## cementite-type Co3C, (100) surface, top layer Co, then C
r²SCAN results
tensile surface stress averaged over directions: 3.3 N/m